Computed values

Compound & Symmetry & Functional & Result \\
\hline
C$_{10}$H$_{10}$N$_2$O$_3$ & P2$_1$, #4 & r2SCAN+rVV10 & hole mass (along a) 1.1 m_e; hole mass (along b) 43 m_e \\
Na$_2$FeCO$_7$P & P2$_1$/m, #11 & r2SCAN+U & hole mass (at 11° from the normal to the bc plane) 28 m_e \\
HgSrF$_5$ & C2/c, #15 & r2SCAN meta-GGA & hole mass (along c) 1.2 m_e; hole mass (along b) 10 m_e \\
Ba2Zr3S8 & C2/m & r2SCAN+rVV10 & hole mass (along b) 1.2 m_e; hole mass (at 2° from c) 1.4 m_e; hole mass (at 2° from the normal to the bc plane) 11 m_e \\
Mg(ClO$_3$)$_2$·2H$_2$O & P2$_1$/c, #14 & r2SCAN+rVV10 & hole mass (at 17° from a) 2.8 m_e; hole mass (along b) 4.1 m_e; hole mass (at 17° from the normal to the ab plane) 5.0 m_e \\
Ag$_2$FrBr$_3$ & Cmcm, #63 & r2SCAN+rVV10 & hole mass (along a) 1.9 m_e; hole mass (along b) 2.2 m_e; hole mass (along c) 4.7 m_e \\
Tl$_2$SeO$_3$ (thallous selenite) & C2/m, #12 & r2SCAN+rVV10 & hole mass (at 10° from c) 0.80 m_e; hole mass (at 10° from the normal to the bc plane) 2.1 m_e; hole mass (along b) 3.2 m_e \\
RbOsOCl4 & C2/m & r2SCAN+rVV10 & hole mass (along b) 0.33 m_e; hole mass (at 3° from a) 11 m_e \\